{"formula": "Ba2AlRuO6", "sg": "Fm-3m", "xc": "DFT-r2SCAN", "electron occupation of the 5p subshell per barium atom": 5.9, "barycentre of the filled part of the Ba 5p band referenced to the valence band edge E_v [eV]": -10.46, "electron occupation of the 3p subshell per aluminum atom": 0.7, "barycentre of the filled part of the Al 3p band referenced to the valence band edge E_v [eV]": -4.87, "electron occupation of the 4d subshell per ruthenium atom": 5.7, "barycentre of the filled part of the Ru 4d band referenced to the valence band edge E_v [eV]": -4.21}
{"formula": "La2PdZn4Al3", "sg": "P-4m2", "xc": "DFT-r2SCAN", "electron occupation of the 3d subshell per zinc atom": 9.9, "occupied Zn 3d band centre relative to E_F [eV]": -7.46, "electron occupation of the 3p subshell per aluminum atom": 2.8, "occupied Al 3p band centre relative to E_F [eV]": -2.39}
{"formula": "GdCuO3", "sg": "Pnma", "xc": "DFT-r2SCAN", "electron occupation of the 2p subshell per oxygen atom": 4.9, "barycentre of the filled part of the O 2p band referenced to the valence band edge E_v [eV]": -2.43}
{"formula": "Ba2Zn2P2O", "sg": "C2/m", "xc": "DFT-r2SCAN", "electron occupation of the 2p subshell per oxygen atom": 5.3, "barycentre of the filled part of the O 2p band referenced to the valence band edge E_v [eV]": -3.34}
{"formula": "CsTl(NO3)2", "sg": "C2/c", "xc": "DFT-r2SCAN", "electron occupation of the 2p subshell per nitrogen atom": 1.8, "barycentre of the filled part of the N 2p band referenced to the valence band edge E_v [eV]": -7.65, "electron occupation of the 2p subshell per oxygen atom": 4.5, "barycentre of the filled part of the O 2p band referenced to the valence band edge E_v [eV]": -2.97}
{"formula": "Ti2Mo4Sn3C3", "sg": "C2/c", "xc": "DFT-r2SCAN", "electron occupation of the 3d subshell per titanium atom": 2.9, "occupied Ti 3d band centre relative to E_F [eV]": -2.82, "electron occupation of the 4d subshell per molybdenum atom": 5.2, "occupied Mo 4d band centre relative to E_F [eV]": -3.34, "electron occupation of the 5s subshell per tin atom": 1.4, "occupied Sn 5s band centre relative to E_F [eV]": -8.03}
{"formula": "Y2In3Si", "sg": "Pmm2", "xc": "DFT-r2SCAN", "electron occupation of the 4d subshell per yttrium atom": 2.2, "occupied Y 4d band centre relative to E_F [eV]": -2.12, "electron occupation of the 5s subshell per indium atom": 1.0, "occupied In 5s band centre relative to E_F [eV]": -6.78, "electron occupation of the 5p subshell per indium atom": 2.2, "occupied In 5p band centre relative to E_F [eV]": -3.24}
{"formula": "Ta5CrFe4", "sg": "P4/mmm", "xc": "DFT-r2SCAN", "electron occupation of the 5d subshell per tantalum atom": 4.0, "occupied Ta 5d band centre relative to E_F [eV]": -2.71, "electron occupation of the 3d subshell per chromium atom": 5.2, "occupied Cr 3d band centre relative to E_F [eV]": -1.68, "electron occupation of the 3d subshell per iron atom": 6.9, "occupied Fe 3d band centre relative to E_F [eV]": -2.14}
{"formula": "antiperovskite Pr3InN", "xc": "r²SCAN+rVV10", "electron occupation of the 2p subshell per nitrogen atom": 4.0, "occupied N 2p band centre relative to E_F [eV]": -3.08}
{"formula": "Sr3LaY3Te8", "sg": "R-3m", "xc": "r²SCAN+rVV10", "electron occupation of the 5d subshell per lanthanum atom": 2.0, "electron occupation of the 4f subshell per lanthanum atom": 0.2, "occupied La 4f band centre relative to E_F [eV]": -2.70, "electron occupation of the 4d subshell per yttrium atom": 2.0, "electron occupation of the 5s subshell per tellurium atom": 1.7, "occupied Te 5s band centre relative to E_F [eV]": -12.06}
{"formula": "CaFe2As2", "sg": "I4/mmm", "xc": "DFT-r2SCAN", "electron occupation of the 3d subshell per iron atom": 6.7, "occupied Fe 3d band centre relative to E_F [eV]": -3.00, "electron occupation of the 4s subshell per arsenic atom": 1.7, "occupied As 4s band centre relative to E_F [eV]": -11.71, "electron occupation of the 4p subshell per arsenic atom": 4.3, "occupied As 4p band centre relative to E_F [eV]": -3.74}
{"formula": "RbNiAsF6", "sg": "P3", "xc": "r²SCAN+U", "electron occupation of the 4p subshell per arsenic atom": 1.2, "barycentre of the filled part of the As 4p band referenced to the valence band edge E_v [eV]": -5.17, "electron occupation of the 2p subshell per fluorine atom": 5.6, "barycentre of the filled part of the F 2p band referenced to the valence band edge E_v [eV]": -3.58}
{"formula": "PrCoIn5", "sg": "P4/mmm", "xc": "DFT-r2SCAN", "electron occupation of the 5d subshell per praseodymium atom": 2.6, "occupied Pr 5d band centre relative to E_F [eV]": -2.37, "electron occupation of the 3d subshell per cobalt atom": 8.0, "occupied Co 3d band centre relative to E_F [eV]": -1.38, "electron occupation of the 5s subshell per indium atom": 1.1, "occupied In 5s band centre relative to E_F [eV]": -5.70}
{"formula": "Ti3PdPtIn3", "sg": "P-6", "xc": "DFT-r2SCAN", "electron occupation of the 5s subshell per indium atom": 1.1, "occupied In 5s band centre relative to E_F [eV]": -6.13, "electron occupation of the 5p subshell per indium atom": 2.4, "occupied In 5p band centre relative to E_F [eV]": -3.23}
{"formula": "NH4B3O5", "sg": "C2/c", "xc": "DFT-r2SCAN", "electron occupation of the 2p subshell per oxygen atom": 4.9, "barycentre of the filled part of the O 2p band referenced to the valence band edge E_v [eV]": -3.22}
{"formula": "Na2Co(H2P2O7)2·4H2O", "sg": "P21/m", "xc": "r²SCAN+U+rVV10", "electron occupation of the 3d subshell per cobalt atom": 7.2, "barycentre of the filled part of the Co 3d band referenced to the valence band edge E_v [eV]": -1.93, "electron occupation of the 1s subshell per hydrogen atom": 0.4, "barycentre of the filled part of the H 1s band referenced to the valence band edge E_v [eV]": -7.59, "electron occupation of the 3p subshell per phosphorus atom": 1.1, "barycentre of the filled part of the P 3p band referenced to the valence band edge E_v [eV]": -6.25}
{"formula": "Ca2PtZn", "sg": "P4/mmm", "xc": "DFT-r2SCAN", "electron occupation of the 5d subshell per platinum atom": 9.5, "occupied Pt 5d band centre relative to E_F [eV]": -2.86, "electron occupation of the 3d subshell per zinc atom": 10, "occupied Zn 3d band centre relative to E_F [eV]": -7.34}
{"formula": "SrGa2Al", "sg": "Pnma", "xc": "DFT-r2SCAN", "electron occupation of the 4s subshell per gallium atom": 1.1, "occupied Ga 4s band centre relative to E_F [eV]": -6.38, "electron occupation of the 4p subshell per gallium atom": 2.5, "occupied Ga 4p band centre relative to E_F [eV]": -2.51, "electron occupation of the 3p subshell per aluminum atom": 2.1, "occupied Al 3p band centre relative to E_F [eV]": -3.18}
{"formula": "Tl4CdI6", "sg": "P4/mnc", "xc": "r²SCAN+rVV10", "electron occupation of the 6s subshell per thallium atom": 1.9, "barycentre of the filled part of the Tl 6s band referenced to the valence band edge E_v [eV]": -4.10, "electron occupation of the 6p subshell per thallium atom": 1.0, "electron occupation of the 4d subshell per cadmium atom": 10, "barycentre of the filled part of the Cd 4d band referenced to the valence band edge E_v [eV]": -8.00, "electron occupation of the 5p subshell per iodine atom": 5.3}
{"formula": "RbAgNpCl6", "sg": "P-31c", "xc": "r²SCAN+U", "electron occupation of the 4p subshell per rubidium atom": 6.0, "barycentre of the filled part of the Rb 4p band referenced to the valence band edge E_v [eV]": -9.56, "electron occupation of the 4d subshell per silver atom": 9.9, "barycentre of the filled part of the Ag 4d band referenced to the valence band edge E_v [eV]": -1.45, "electron occupation of the 6d subshell per neptunium atom": 2.1, "electron occupation of the 5f subshell per neptunium atom": 3.8}
{"formula": "AgPd2Rh3Se8", "sg": "R3m", "xc": "DFT-r2SCAN", "electron occupation of the 4d subshell per silver atom": 9.7, "occupied Ag 4d band centre relative to E_F [eV]": -4.41, "electron occupation of the 4d subshell per palladium atom": 8.9, "occupied Pd 4d band centre relative to E_F [eV]": -3.16, "electron occupation of the 4d subshell per rhodium atom": 8.0, "occupied Rh 4d band centre relative to E_F [eV]": -2.67}
{"formula": "BaAu2(SO4)4", "sg": "C2/m", "xc": "DFT-r2SCAN", "electron occupation of the 2p subshell per oxygen atom": 4.8, "barycentre of the filled part of the O 2p band referenced to the valence band edge E_v [eV]": -3.08}
{"formula": "RaLa2PdO5", "sg": "P4/mbm", "xc": "DFT-r2SCAN", "electron occupation of the 5d subshell per lanthanum atom": 1.2, "barycentre of the filled part of the La 5d band referenced to the valence band edge E_v [eV]": -2.67, "electron occupation of the 4f subshell per lanthanum atom": 0.2, "barycentre of the filled part of the La 4f band referenced to the valence band edge E_v [eV]": -1.72, "electron occupation of the 4d subshell per palladium atom": 8.5, "barycentre of the filled part of the Pd 4d band referenced to the valence band edge E_v [eV]": -2.16}
{"formula": "Cs4RbCd3F12", "sg": "Im-3m", "xc": "DFT-r2SCAN", "electron occupation of the 5p subshell per cesium atom": 6.0, "occupied Cs 5p band centre relative to E_F [eV]": -5.24, "electron occupation of the 4p subshell per rubidium atom": 5.9, "occupied Rb 4p band centre relative to E_F [eV]": -7.25, "electron occupation of the 4d subshell per cadmium atom": 9.9, "occupied Cd 4d band centre relative to E_F [eV]": -5.42}